Q: What does r2SCAN+rVV10 give for Mo2SBr2 (Cmcm, no. 63)?
A: The interlayer spacing in the crystal is 8.70 Å and the distance of closest approach between atoms of different layers is 3.69 Å.

Task: estimate the TM result for RbMgAgTe2 (I-4m2).
Answer: calculated bandgap energy 1.74 eV

Task: estimate the DFT (r2SCAN) result for VGe2 (I4/mmm, no. 139).
Answer: cell length a 3.259 Å, cell length c 8.177 Å, calculated density 7.502 g/cm3, average nearest-neighbor distance 2.638 Å, shortest V–neighbor distance in the first coordination shell 2.653 Å and distance from vanadium to the furthest atom in its first coordination sphere 2.773 Å

Q: What does DFT (r2SCAN) give for YTaN2O (P4mm, no. 99) (under 10 GPa)?
A: The effective mass of electrons is 0.23 mₑ.

Task: estimate the DFT (r2SCAN) result for Ni substituting for Cu in Pd5AuCu2 (I4/mmm) (1 in 8).
Answer: substitutional energy 0.40 eV

Task: estimate the r2SCAN+rVV10 result for cubic InAs(110)/half-Heusler YNiSb(110).
Answer: work of separation per unit area 1.79 J/m², d_min (film–substrate) 2.47 Å and interface dipole (ID) 0.73 eV

Task: estimate the HSE06 with spin–orbit coupling result for ScSb3S6 (P2_1/m, no. 11).
Answer: undoped Seebeck coefficient at 900 K in the density-of-states scattering model -322 μV/K

Q: What does r2SCAN+rVV10 give for NaAg2OsCl8 (P2/m, no. 10)?
A: The EFG V_zz (Na) is -0.93 ×10²¹ V/m², the electric field gradient asymmetry η at the sodium nucleus is 0.72, the Na quadrupolar coupling constant C_Q (absolute value) is 2.35 MHz, the highest Na NQR frequency is 1.27 MHz and the electric field gradient asymmetry η at the silver nucleus is 0.12.

Q: What does r2SCAN+rVV10 give for PbBrCl (Pnma, no. 62)?
A: The energy above hull (E_hull) is 0.0 meV/atom, the E_coh per atom is 3.24 eV per atom, the calculated density is 6.58 g/cm3 and the heat of formation with spin-orbit effects included is -1.172 eV per atom.

Task: estimate the r2SCAN+rVV10 result for CrSe2 (R3m, no. 160) (T = 600 K).
Answer: frequency at 50% cumulative lattice thermal conductivity for 100 nm grains 79 cm^-1 and frequency at 90% cumulative lattice thermal conductivity for 100 nm grains 123 cm^-1

Task: estimate the r2SCAN with spin–orbit coupling result for Li2PaTaO6 (P2_1/c, no. 14).
Answer: hole-band spin splitting 0.00 meV, valence-band spin-splitting coefficient α 0.00 eV Å, conduction band spin-splitting energy 0.00 meV and conduction-band spin-splitting coefficient α 0.00 eV Å

Q: What does DFT (r2SCAN) give for Y2RhAl3 (P6_3/mmc, no. 194)?
A: The bulk modulus B_0 is 102 GPa.